Computed values

According to r2SCAN meta-GGA, tetragonal Cu2 Hg1 O4 (I4_1/a, #88) has a S11 + S12 at 0 K of 5.81 1/TPa, a s13(0 K) of -2.42 1/TPa and a s33(0 K) of 5.60 1/TPa.

At the r2SCAN+rVV10 level, tetragonal Ga1 In1 Sb2 (I-42d, #122) shows a S11 + S12 at 0 K of 13.3 1/TPa, a s13(0 K) of -6.67 1/TPa and a s33(0 K) of 20.3 1/TPa.

According to r2SCAN meta-GGA, BaZn2(BO3)2 (P212121) has a s11(0 K) of 8.24 1/TPa, a s22(0 K) of 34.3 1/TPa, a s33(0 K) of 21.1 1/TPa, a s12(0 K) of -4.30 1/TPa, a s13(0 K) of -1.25 1/TPa and a s23(0 K) of -19.2 1/TPa.

According to r2SCAN meta-GGA, CaSc2O4 (Pnma) has a s11(0 K) of 4.84 1/TPa, a s22(0 K) of 3.26 1/TPa, a s33(0 K) of 3.99 1/TPa, a s12(0 K) of -0.74 1/TPa, a s13(0 K) of -1.24 1/TPa and a s23(0 K) of -0.78 1/TPa.

According to r2SCAN meta-GGA, tetragonal Au2 O4 Sr1 (I4_1/a, #88) has a S11 + S12 at 0 K of 6.20 1/TPa, a s13(0 K) of -1.96 1/TPa and a s33(0 K) of 5.22 1/TPa.